According to r2SCAN meta-GGA, Zr4AuZn in P4/mmm, no. 123 has an energy above the convex hull of 27 meV atom⁻¹, an energy of cohesion of 4.94 eV per atom, a DOS at the Fermi level of 0.79 per eV per atom, a bare linear specific-heat coefficient γ_b of 11.16 mJ/(mol K²), a ρ of 8.38 g/cm³ and a DFT+SOC formation energy of -0.341 eV per atom.

At the r2SCAN meta-GGA level, Ga2AlP2As in Cm, no. 8 shows a minimum optical phonon frequency ω_min at the Γ point (imaginary modes negative) of 95.53 cm-1, an average linear thermal expansion coefficient at room temperature of 4.522 10⁻⁶/K, a mean Gruneisen parameter ⟨γ⟩ (300 K) of 0.665, a C_P(T = 300 K) of 131.10 J/(mol K) and an entropy at 298.15 K of 157.08 J/(mol K).

According to r2SCAN+rVV10, quasi-harmonic to first order, at constant pressure, with the electrons' part, if any, K2Pb(OH)6 in R-3 has a constant-pressure heat capacity C_p at room temperature computed with the r2SCAN functional of 232 J/(mol K).

At the r2SCAN meta-GGA level, CeCr2Si2C in P4/mmm, no. 123 shows an energy above the convex hull of 0.0 meV atom⁻¹, an energy of cohesion of 5.09 eV per atom, a DOS at the Fermi level of 0.75 per eV per atom, a bare linear specific-heat coefficient γ_b of 10.62 mJ/(mol K²) and a ρ of 6.06 g/cm³.

At the r2SCAN meta-GGA level, VMoSi in P-62m shows an energy above the convex hull of 97 meV atom⁻¹, an energy of cohesion of 5.42 eV per atom, a DOS at the Fermi level of 0.31 per eV per atom, a bare linear specific-heat coefficient γ_b of 2.16 mJ/(mol K²) and a ρ of 7.08 g/cm³.

According to PBEsol+DMFT, a (001) slab of Mn4Al3 (about 10 Å thick ({100} on the underlying cubic axes), with In for the outermost Al) has an electronic specific heat coefficient of 31.836 mJ/(mol K²).

At the r2SCAN meta-GGA level, Pt7Cu in Fm-3m, no. 225 shows a C_V at 50 K of 82.4 J/(mol K), a C_V at 100 K of 152.0 J/(mol K), a C_V at 200 K of 185.6 J/(mol K), a C_V at 298 K of 192.8 J/(mol K), a C_V at 600 K of 197.6 J/(mol K) and a C_V at 1000 K of 199.2 J/(mol K).

At the r2SCAN meta-GGA level, La2Fe25P12 in Pbam, no. 55 shows an energy above the convex hull of 44 meV atom⁻¹, an energy of cohesion of 4.64 eV per atom, a DOS at the Fermi level of 0.47 per eV per atom, a bare linear specific-heat coefficient γ_b of 42.9 mJ/(mol K²) and a ρ of 6.95 g/cm³.

At the r2SCAN meta-GGA level, Y2NiRuAl4 in Amm2, no. 38 shows an energy above the convex hull of 38 meV atom⁻¹, an energy of cohesion of 4.85 eV per atom, a DOS at the Fermi level of 0.51 per eV per atom, a bare linear specific-heat coefficient γ_b of 9.60 mJ/(mol K²) and a ρ of 5.05 g/cm³.

At the r2SCAN+rVV10 level, MnIn2Se2S2 in R3m, no. 160 shows an energy above the convex hull of 80 meV atom⁻¹, an energy of cohesion of 3.65 eV per atom, a DOS at the Fermi level of 0.03 per eV per atom, a bare linear specific-heat coefficient γ_b of 0.56 mJ/(mol K²) and a ρ of 4.90 g/cm³.

At the r2SCAN meta-GGA level, Cu2InF6 in C2/m, no. 12 shows an energy above the convex hull of 112 meV atom⁻¹, an energy of cohesion of 3.77 eV per atom, a DOS at the Fermi level of 0.37 per eV per atom, a bare linear specific-heat coefficient γ_b of 7.83 mJ/(mol K²) and a ρ of 5.13 g/cm³.

According to r2SCAN meta-GGA, TiFe2Pt8 in C2/m has an energy above the convex hull of 66 meV atom⁻¹, an energy of cohesion of 5.88 eV per atom, a DOS at the Fermi level of 0.74 per eV per atom, a bare linear specific-heat coefficient γ_b of 19.4 mJ/(mol K²), a ρ of 17.53 g/cm³ and a DFT+SOC formation energy of -0.459 eV per atom.

At the r2SCAN meta-GGA level, AgCrTaS4 in Imma shows an energy above the convex hull of 69 meV atom⁻¹, an energy of cohesion of 4.61 eV per atom, a DOS at the Fermi level of 0.36 per eV per atom, a bare linear specific-heat coefficient γ_b of 5.88 mJ/(mol K²), a ρ of 5.66 g/cm³ and a DFT+SOC formation energy of -0.873 eV per atom.

At the r2SCAN meta-GGA level, La4Ni2Zn3 in C2/m, no. 12 shows an energy above the convex hull of 39 meV atom⁻¹, an energy of cohesion of 3.56 eV per atom, a DOS at the Fermi level of 0.79 per eV per atom, a bare linear specific-heat coefficient γ_b of 16.74 mJ/(mol K²) and a ρ of 6.95 g/cm³.

At the r2SCAN meta-GGA level, HfIr2 in C2/m, no. 12 shows an energy above the convex hull of 63 meV atom⁻¹, an energy of cohesion of 7.73 eV per atom, a DOS at the Fermi level of 0.39 per eV per atom, a bare linear specific-heat coefficient γ_b of 2.79 mJ/(mol K²), a ρ of 19.44 g/cm³ and a DFT+SOC formation energy of -0.859 eV per atom.

At the r2SCAN meta-GGA level, BaMnPF in P4/nmm, no. 129 shows a S_vib at 50 K of 12.0 J/(mol K), a S_vib at 100 K of 39.6 J/(mol K), a S_vib at 200 K of 89.6 J/(mol K), a S_vib at 298 K of 125.2 J/(mol K), a S_vib at 600 K of 192.0 J/(mol K) and a S_vib at 1000 K of 242.4 J/(mol K).

According to r2SCAN+rVV10, Ca5Te4Se in Immm has a C_V at 50 K of 99 J/(mol K), a C_V at 100 K of 185 J/(mol K), a C_V at 200 K of 230 J/(mol K), a C_V at 298 K of 240 J/(mol K), a C_V at 600 K of 247 J/(mol K) and a C_V at 1000 K of 249 J/(mol K).

According to r2SCAN meta-GGA, Gd2Si2O7 in Pnma has a S_vib at 50 K of 14 J/(mol K), a S_vib at 100 K of 53 J/(mol K), a S_vib at 200 K of 133 J/(mol K), a S_vib at 298 K of 201 J/(mol K), a S_vib at 600 K of 354 J/(mol K) and a S_vib at 1000 K of 484 J/(mol K).

According to PBEsol+DMFT, TiAg2Al in Fm-3m, no. 225 has an electronic specific heat coefficient of 6.040 mJ/(mol K²).

According to r2SCAN+rVV10, non-crystalline ITZO (Sn:Zn:In = 49:26:25) (remark: a learned potential made the glass) has a vibrational entropy at room temperature of 2.56 k_B per atom and a zero-point energy of 64.3 meV atom⁻¹.

At the PBEsol+DMFT level, Zr4NiPd3Sb4 in Fmm2, no. 42 shows an electronic specific heat coefficient of 29.89 mJ/(mol K²).

At the r2SCAN+rVV10 level, BaCuMnTe3 in Cmcm, no. 63 shows an energy above the convex hull of 55 meV atom⁻¹, an energy of cohesion of 3.77 eV per atom, a DOS at the Fermi level of 0.49 per eV per atom, a bare linear specific-heat coefficient γ_b of 6.90 mJ/(mol K²), a ρ of 6.37 g/cm³ and a DFT+SOC formation energy of -0.877 eV per atom.

At the r2SCAN+U level, CaSc2MoO6 in P1, no. 1 shows a S_vib at 50 K of 6 J/(mol K), a S_vib at 100 K of 33 J/(mol K), a S_vib at 200 K of 108 J/(mol K), a S_vib at 298 K of 177 J/(mol K), a S_vib at 600 K of 328 J/(mol K) and a S_vib at 1000 K of 450 J/(mol K).

At the r2SCAN, quasi-harmonic to first order, at constant pressure, with the electrons' part, if any level, Tm2BeB3C2 in Pmc21, no. 26 shows a constant-pressure heat capacity C_p at room temperature computed with the r2SCAN functional of 130.4 J/(mol K).

At the PBEsol+DMFT at 600 K with a fixed double counting level, MoMn2C in Pnma, no. 62 (double counting: fixed, bands: pbesol, kelvin: 600) shows a magnetic-ion PDOS normalized to the total DOS at the poorer DMFT gap edge (0 when the gap is absent or determined by a wide band) of 0.00 % and an electronic heat capacity coefficient by DMFT of 16 mJ/(mol K²).

According to r2SCAN meta-GGA, V3Ir2Pt in P4/mmm, no. 123 has an energy above the convex hull of 46 meV atom⁻¹, an energy of cohesion of 6.24 eV per atom, a DOS at the Fermi level of 0.87 per eV per atom, a bare linear specific-heat coefficient γ_b of 12.30 mJ/(mol K²), a ρ of 14.65 g/cm³ and a DFT+SOC formation energy of -0.582 eV per atom.

At the r2SCAN meta-GGA level, kesterite Ag2ZnGeS4 in I-4, no. 82 shows a C_V at 50 K of 66.4 J/(mol K), a C_V at 100 K of 115.2 J/(mol K), a C_V at 200 K of 164.8 J/(mol K), a C_V at 298 K of 182.4 J/(mol K), a C_V at 600 K of 195.2 J/(mol K) and a C_V at 1000 K of 197.6 J/(mol K).

At the r2SCAN+rVV10 level, KCeAgTe4 in Pmmn, no. 59 shows an energy above the convex hull of 0.0 meV atom⁻¹, an energy of cohesion of 3.65 eV per atom, a DOS at the Fermi level of 0.32 per eV per atom, a bare linear specific-heat coefficient γ_b of 5.25 mJ/(mol K²), a ρ of 6.19 g/cm³ and a DFT+SOC formation energy of -1.021 eV per atom.

At the PBEsol+DMFT level, Ti2HfVN4 in R3m, no. 160 (-3% biaxial strain in the (0001) plane) shows an electronic specific heat coefficient of 17.536 mJ/(mol K²).

At the r2SCAN meta-GGA level, Sc3Cu4Si2 in P-62m, no. 189 shows an energy above the convex hull of 3 meV atom⁻¹, an energy of cohesion of 4.65 eV per atom, a DOS at the Fermi level of 0.48 per eV per atom, a bare linear specific-heat coefficient γ_b of 10.17 mJ/(mol K²) and a ρ of 5.33 g/cm³.

According to r2SCAN meta-GGA, Sc6Sn2O in P-3m1, no. 164 has a S_vib at 50 K of 19.8 J/(mol K), a S_vib at 100 K of 81.9 J/(mol K), a S_vib at 200 K of 194.4 J/(mol K), a S_vib at 298 K of 274.5 J/(mol K), a S_vib at 600 K of 424.8 J/(mol K) and a S_vib at 1000 K of 538.2 J/(mol K).

At the PBEsol+DMFT level, VFe2C in Pna21, no. 33 shows an electronic specific heat coefficient of 20.120 mJ/(mol K²).